DFT results

Formula  Symmetry  System  Method  Result
cubic InAs  F$\bar{4}$3m, #216  As 3d level, reference: arsenic, in space group 166  r2SCAN  E$_{B}$ measured from E$_{VBM}$ 40.14 eV; XPS chemical shift -1.56 eV; core-level shift in the initial-state approximation -1.70 eV; relaxation contribution to the binding energy shift 0.14 eV
SrNb$_{2}$O$_{6}$  C2/m, #12  Sr 3d5/2 level  HSE06  E$_{B}$ measured from E$_{VBM}$ 128.73 eV
RbSmMgS$_{3}$  P2$_{1}$/m, #11  S 2p level, reference: 2H-TaS2, in space group 194  r2SCAN  E$_{B}$ measured from E$_{VBM}$ 160.02 eV; XPS chemical shift -0.79 eV; core-level shift in the initial-state approximation -1.85 eV; relaxation contribution to the binding energy shift 1.06 eV
Ba$_{6}$Nb$_{5}$S$_{17}$  P1, #1  S 2p level, reference: 2H-TaS2, in space group 194  r2SCAN  E$_{B}$ measured from E$_{VBM}$ 161.22 eV; XPS chemical shift 0.41 eV; core-level shift in the initial-state approximation 0.22 eV
Pt$_{2}$Sc$_{2}$O$_{7}$  Fd$\bar{3}$m, #227  Sc 2p level, reference: scandium, in space group 194  r2SCAN  E$_{B}$ measured from E$_{VBM}$ 399.68 eV; XPS chemical shift 1.38 eV; core-level shift in the initial-state approximation -0.70 eV; relaxation contribution to the binding energy shift 2.08 eV
stannite-type Cu₂ZnGeS₄  -  Zn 2p core level, reference: zinc, in space group 194  r2SCAN  E$_{B}$ measured from E$_{VBM}$ 1022.13 eV; XPS chemical shift 0.33 eV; core-level shift in the initial-state approximation -0.69 eV; relaxation contribution to the binding energy shift 1.02 eV
FeGa3  P42/mnm  Fe 2p core level, reference: LaFePO, in space group 129  r2SCAN  E$_{B}$ measured from E$_{VBM}$ 706.64 eV; XPS chemical shift -0.16 eV; core-level shift in the initial-state approximation -0.41 eV; relaxation contribution to the binding energy shift 0.25 eV
chalcopyrite ZnSiAs2  I-42d  Zn 2p core level, reference: zinc, in space group 194  r2SCAN  E$_{B}$ measured from E$_{VBM}$ 1021.47 eV; XPS chemical shift -0.33 eV; core-level shift in the initial-state approximation -0.96 eV; relaxation contribution to the binding energy shift 0.62 eV
orthorhombic ZnSiN$_{2}$  Pna2$_{1}$, #33  Zn 2p3/2 level  HSE06  E$_{B}$ measured from E$_{VBM}$ 1016.82 eV
BaAgSeF  P4/nmm, #129  Se 3d level, reference: 2H-NbSe2, in space group 194  r2SCAN  E$_{B}$ measured from E$_{VBM}$ 53.25 eV; XPS chemical shift 0.15 eV; core-level shift in the initial-state approximation -0.49 eV; relaxation contribution to the binding energy shift 0.64 eV
palmierite-type Sr$_{3}$V$_{2}$O$_{8}$  -  Sr 3d5/2 level  HSE06  E$_{B}$ measured from E$_{VBM}$ 129.44 eV
BaAgAs  P6$_{3}$/mmc, #194  Ba 3d5/2 level  HSE06  E$_{B}$ measured from E$_{VBM}$ 776.07 eV
1T-PtS$_{2}$  -  S 2p level, reference: 2H-TaS2, in space group 194  r2SCAN  E$_{B}$ measured from E$_{VBM}$ 161.67 eV; XPS chemical shift 0.86 eV; core-level shift in the initial-state approximation 0.99 eV; relaxation contribution to the binding energy shift -0.12 eV
MgCuP  P4/nmm, #129  P 2p level, reference: CoP, in space group 62  r2SCAN  E$_{B}$ measured from E$_{VBM}$ 128.76 eV; XPS chemical shift -0.74 eV; core-level shift in the initial-state approximation -1.12 eV; relaxation contribution to the binding energy shift 0.38 eV
NiWO4  P2/c  O 1s core level, reference: IrO2, in space group 136  r2SCAN  E$_{B}$ measured from E$_{VBM}$ 528.83 eV; XPS chemical shift -1.17 eV; core-level shift in the initial-state approximation -2.32 eV; relaxation contribution to the binding energy shift 1.15 eV
orthorhombic Bi$_{2}$MoO$_{6}$  -  O 1s level, reference: IrO2, in space group 136  r2SCAN  E$_{B}$ measured from E$_{VBM}$ 528.14 eV; XPS chemical shift -1.86 eV; core-level shift in the initial-state approximation -2.69 eV; relaxation contribution to the binding energy shift 0.83 eV
K$_{6}$CoSe$_{4}$  P6$_{3}$mc, #186  K 2p3/2 level  HSE06  E$_{B}$ measured from E$_{VBM}$ 291.34 eV
Sr$_{2}$SnO$_{4}$  P4$_{2}$/ncm, #138  Sn 3d level, reference: white tin, in space group 141  r2SCAN  E$_{B}$ measured from E$_{VBM}$ 484.09 eV; XPS chemical shift -0.81 eV; core-level shift in the initial-state approximation -2.65 eV; relaxation contribution to the binding energy shift 1.84 eV
K$_{2}$TiO$_{3}$  Cmcm, #63  K 2p level, reference: potassium, in space group 229  r2SCAN  E$_{B}$ measured from E$_{VBM}$ 291.67 eV; XPS chemical shift -2.93 eV; core-level shift in the initial-state approximation -4.21 eV; relaxation contribution to the binding energy shift 1.29 eV
W7MoSe16  P-6m2  Se 3d core level, reference: 2H-NbSe2, in space group 194  r2SCAN  E$_{B}$ measured from E$_{VBM}$ 54.15 eV; XPS chemical shift 1.05 eV; core-level shift in the initial-state approximation 0.63 eV; relaxation contribution to the binding energy shift 0.41 eV
Ba4MnRuO8  Cmmm  O 1s core level  r²SCAN+U  E$_{B}$ measured from E$_{VBM}$ 528.52 eV
α-As$_{2}$Te$_{3}$  C2/m, #12  Te 3d level, reference: NiTe2, in space group 164  r2SCAN  E$_{B}$ measured from E$_{VBM}$ 572.41 eV; XPS chemical shift -0.21 eV; core-level shift in the initial-state approximation -0.51 eV; relaxation contribution to the binding energy shift 0.29 eV
Ca$_{3}$TaN$_{3}$  Cmcm, #63  Ca 2p3/2 level  HSE06  E$_{B}$ measured from E$_{VBM}$ 344.50 eV
ordered inverse spinel Mg$_{2}$TiO$_{4}$  -  Ti 2p level, reference: titanium, in space group 194  r2SCAN  E$_{B}$ measured from E$_{VBM}$ 455.24 eV; XPS chemical shift 1.44 eV; core-level shift in the initial-state approximation -0.77 eV; relaxation contribution to the binding energy shift 2.21 eV